ZrCoCuSi2 [I-4m2]
functional: r2SCAN
Zr 4d projected DOS at the Fermi level (states/eV per Zr atom): 0.46
Co 3d projected DOS at the Fermi level (states/eV per Co atom): 0.64
Cu 3d projected DOS at the Fermi level (states/eV per Cu atom): 0.090
Si 3p projected DOS at the Fermi level (states/eV per Si atom): 0.063